First-principles data

A (010)-oriented surface of MoO(PO₄) (Cc, No. 9) (terminated by 2 O (out of MoO₂), with Mo (out of MoO₂) and O beneath, from the bulk band edges) was studied in r²SCAN+U, where its surface electron affinity equals 5.55 eV.